Simulation summary

r2SCAN predicts that CaPd$_{5}$P$_{2}$ [Immm] has an energy above hull of 47 meV/atom, a cohesive energy of 4.39 eV/atom, a states at Fermi level of 0.61 per eV per atom, an unenhanced Sommerfeld coefficient of 11.52 mJ/(mol K²) and a density of 8.01 g/cm³. PBEsol+DMFT predicts that Ti$_{4}$MnMoNi$_{2}$ [P4/mmm] has an electronic heat capacity coefficient γ of 20.080 mJ/(mol K²). r2SCAN gives Sc$_{2}$FeIr$_{9}$ [P4/mmm] an energy above hull of 27 meV/atom, a cohesive energy of 6.87 eV/atom, a states at Fermi level of 0.86 per eV per atom, an unenhanced Sommerfeld coefficient of 24.5 mJ/(mol K²), a density of 17.75 g/cm³ and a formation energy with spin-orbit coupling of -0.466 eV/atom. a learned potential, harmonic, at constant volume, without any electrons' part, on a structure that the potential relaxed and DFT didn't predicts that Ti$_{3}$ON [R3c] has a harmonic heat capacity at 298 K by a learned potential of 95.0 J/(mol K). PBEsol+DMFT predicts that ScNiAl$_{2}$ [Cmcm] has an electronic heat capacity coefficient γ of 4.476 mJ/(mol K²). r2SCAN predicts that InSn [Cmmm] has an energy above hull of 118 meV/atom, a cohesive energy of 2.71 eV/atom, a states at Fermi level of 0.48 per eV per atom, an unenhanced Sommerfeld coefficient of 2.28 mJ/(mol K²), a density of 7.20 g/cm³ and a formation energy with spin-orbit coupling of 0.120 eV/atom. r²SCAN, quasi-harmonic to first order, at constant pressure, with the electrons' part, if any predicts that double perovskite Ba$_{2}$DyReO$_{6}$ has a heat capacity at constant pressure at 300 K by r2SCAN of 217 J/(mol K). r2SCAN gives FeCo$_{2}$Al$_{8}$ [Immm] an energy above hull of 61 meV/atom, a cohesive energy of 4.18 eV/atom, a states at Fermi level of 0.19 per eV per atom, an unenhanced Sommerfeld coefficient of 5.0 mJ/(mol K²) and a density of 4.33 g/cm³. r2SCAN gives MnAu$_{12}$Zn$_{3}$ [P-6m2] an energy above hull of 29 meV/atom, a cohesive energy of 3.19 eV/atom, a states at Fermi level of 0.28 per eV per atom, an unenhanced Sommerfeld coefficient of 10.4 mJ/(mol K²), a density of 16.22 g/cm³ and a formation energy with spin-orbit coupling of -0.152 eV/atom. In the lab, AgF (Fm-3m) shows a cohesive energy of 571 kJ/mol, or 2.96 eV per atom (heats of formation). In the lab, AgF (rock salt (B1), Fm-3m) shows a density of 7.076 g/cm³. r2SCAN gives AgF [Cmcm] an energy above hull of 11 meV/atom, a cohesive energy of 3.02 eV/atom, a states at Fermi level of 0.07 per eV per atom, an unenhanced Sommerfeld coefficient of 0.32 mJ/(mol K²) and a density of 7.50 g/cm³. r2SCAN predicts that Sc$_{2}$ReSi$_{2}$ [P4/mbm] has an energy above hull of 6 meV/atom, a cohesive energy of 5.75 eV/atom, a states at Fermi level of 0.39 per eV per atom, an unenhanced Sommerfeld coefficient of 4.55 mJ/(mol K²), a density of 6.68 g/cm³ and a formation energy with spin-orbit coupling of -0.748 eV/atom. r2SCAN gives Mg$_{2}$Sn$_{3}$O$_{8}$ [P6$_{3}$mc] an isochoric heat capacity (50 K) of 27 J/(mol K), an isochoric heat capacity (100 K) of 82 J/(mol K), an isochoric heat capacity (200 K) of 183 J/(mol K), an isochoric heat capacity (298 K) of 242 J/(mol K), an isochoric heat capacity (600 K) of 299 J/(mol K) and an isochoric heat capacity (1000 K) of 315 J/(mol K).